DFT results

formula, symmetry, theory, remark, result
Ti4NiBi2, "I4/mcm, tetragonal", DFT (r2SCAN), -, volume of the conventional unit cell (28 atoms) 544.3 Å³
Pb2HfTiS6, Pmm2, PBEsol+U, doubtful: it relaxed to a cell whose proportions differ from the given one's by over 8%, volume of the conventional unit cell (10 atoms) 236.5 Å³
Rb3Po4O12, Im-3m, DFT (r2SCAN), -, volume of the conventional unit cell (Z = 2) 599.3 Å³
BiSnSe3, P21/m, r2SCAN+rVV10, -, volume of the conventional unit cell (10 atoms) 286.0 Å³